Simulation summary

Compound	Symmetry	Functional	Result
AuGaCr4S8	F-43m	r²SCAN	averaged Au self-IFC 64 N/m; averaged Ga self-IFC 149 N/m; averaged Cr self-IFC 191 N/m; averaged S self-IFC 160 N/m
TaCuK₂Se₄	Fddd	r2SCAN+rVV10	averaged K self-IFC 20 N/m; averaged Cu self-IFC 76 N/m; averaged Ta self-IFC 391 N/m; averaged Se self-IFC 127 N/m
KCs₂As	P6₃/mmc	r2SCAN+rVV10	averaged Cs self-IFC 24 N/m; averaged K self-IFC 24 N/m; averaged As self-IFC 34 N/m
Au₄Sc	I4/m	r²SCAN	averaged Sc self-IFC 117 N/m; averaged Au self-IFC 99 N/m
GaAlO3	R32	r²SCAN	averaged Ga self-IFC 308 N/m; averaged Al self-IFC 313 N/m; averaged O self-IFC 273 N/m
spinel nickel germanate	-	r2SCAN+U	averaged Ni self-IFC 224 N/m; averaged Ge self-IFC 513 N/m; averaged O self-IFC 245 N/m
CoLa₂GeO₆	P2₁/c	r2SCAN+U	averaged La self-IFC 183 N/m; averaged Co self-IFC 185 N/m; averaged Ge self-IFC 405 N/m; averaged O self-IFC 175 N/m
Sr3TeO6	P21/c	r²SCAN	averaged Sr self-IFC 125 N/m; averaged Te self-IFC 736 N/m; averaged O self-IFC 189 N/m
beta-silver metavanadate	Cm	r²SCAN	averaged Ag self-IFC 61 N/m; averaged V self-IFC 563 N/m; averaged O self-IFC 221 N/m
NiBSe₃	C2/m	r2SCAN+rVV10	averaged Ni self-IFC 231 N/m; averaged B self-IFC 243 N/m; averaged Se self-IFC 162 N/m
phosphonium bromide	P4/nmm	r2SCAN+rVV10	averaged P self-IFC 585 N/m; averaged H self-IFC 139 N/m; averaged Br self-IFC 32 N/m
CoGeF6	R-3	r2SCAN+U	averaged Co self-IFC 196 N/m; averaged Ge self-IFC 590 N/m; averaged F self-IFC 163 N/m